DFT results

ScZrRu2 in Fm-3m, cubic
functional: r²SCAN
magnetic moment: 0.00 μ_B/atom

Ti2Sn in I4/mcm, tetragonal
functional: GGA-PBEsol
mass per unit volume: 6.36 g/cm^3
signed distance to the hull of all other phases (positive above): 216 meV per atom
total DOS at the Fermi energy: 0.57 per eV per atom

Ta2VFe in Fm-3m, cubic, (110) surface, thickness t = 6.5 Å
functional: r²SCAN
theoretical band gap E_g: 0.00 eV

ordered Sn0.5Ge0.4Si0.1 in Cm, monoclinic
functional: SevenNet-0 (machine-learned potential)
average volume per atom: 29.5 Å³ per atom

zinc metagermanate in Amm2, orthorhombic
functional: r²SCAN
remark: without LO-TO splitting
maximum zone-center phonon frequency (no LO-TO splitting): 847 1/cm

MgHgSn2P4 in I-4, tetragonal
functional: r2SCAN+rVV10
formation energy per atom: -0.20 eV atom⁻¹

SrTiPt2In in I-4m2, tetragonal, fixed SrTiPt2Al cell
functional: r²SCAN
lowest optical-branch frequency at the BZ center (negative for an imaginary mode): 80.61 1/cm

amorphous Se51Ge33Te16
functional: r2SCAN+rVV10
remark: a learned potential made the glass
dens.: 4.53 g/cm^3

TiZnGa2 in C2/m, monoclinic
functional: r2SCAN+D3(BJ)-ATM
average volume per atom: 14.7 Å³ per atom

metacinnabar (mercury(II) sulfide)
functional: r2SCAN+rVV10
partial DOS of Hg 5d states at E_F per eV and Hg atom: 0.001
partial DOS of S 3p states at E_F per eV and S atom: 0.006

Au2AgSn in P4/mmm, tetragonal, Pt atom occupying an Ag lattice site, 1 in every 8 substituted
functional: r2SCAN+SOC
remark: doubtful: it includes the strain energy of another functional's geometry
substitutional energy: -0.11 eV

Pd4Ge3As9 in R3, rhombohedral
functional: r²SCAN
average volume per atom: 20.1 Å³ per atom

Zn2Al2Te5 in C2, monoclinic
functional: r2SCAN+rVV10
mass per unit volume: 5.06 g/cm^3
signed distance to the hull of all other phases (positive above): 14 meV per atom
cohesive energy (E_coh): 3.13 eV atom⁻¹

monoclinic zirconium(IV) oxide in P21/c, monoclinic, complex of a Ca atom occupying a Zr lattice site and a Nb atom occupying a Zr lattice site
functional: HSE06
remark: the host may rearrange around Ca_Zr–Nb_Zr(+1)
metastable (0/+1) donor level above the valence band: 1.43 eV
metastable (0/+1) donor level below the conduction band: 3.78 eV

Na3Ba(O2)4 in I4/mmm
functional: r²SCAN
O quadrupolar coupling constant C_Q (absolute value): 15.3 MHz
highest ν_NQR(O): 4.56 MHz

Al4V2O9 in P-3c1
functional: r2SCAN+U
shear modulus G: 128 GPa
Young's modulus E: 328 GPa